Computed values

Task: estimate the evGW0@r²SCAN result for Hf3Si2GeN8 in Cm (pressure: 10 GPa).
Answer: computed energy gap 1.61 eV

Q: What does HSE give for NpKRbO4 in I4mm?
A: The computed energy gap is 3.53 eV.